[DFT (r2SCAN)] TcC4N3 [R-3c]: net moment = 0.00 μB/atom
[DFT (r2SCAN)] CuRhH3 [P3m1]: net moment = 0.00 μB/atom
[DFT (r2SCAN)] ErScO3 [P63cm] (remark: 4f moments left out): net moment = 0.00 μB/atom
[DFT (r2SCAN)] KIO3 [R3c]: net moment = 0.00 μB/atom
[r2SCAN+rVV10] ScOCl [Pmmn]: net moment = 0.00 μB/atom
[hybrid DFT (HSE06)] CsSc(CO3)2 [R-3m]: net moment = 0.00 μB/atom
[DFT (r2SCAN)] Tl4TbNa3 [R3m] (remark: 4f moments left out): net moment = 0.00 μB/atom
[DFT (r2SCAN)] AlHo [Pbcm] (remark: 4f moments left out): net moment = 0.00 μB/atom; vs observed: saturation moment per atom = 3.1 μB
[DFT (r2SCAN)] Co9Cu2O11 [P-1]: net moment = 0.00 μB/atom
[DFT (PBE)] Ga3PtNi2 [Cmmm]: net moment = 0.00 μB/atom
[DFT (r2SCAN)] TiCaF6 [Fm-3m]: net moment = 0.00 μB/atom
[DFT (r2SCAN)] VCu2CsSe4 [Pma2]: net moment = 0.00 μB/atom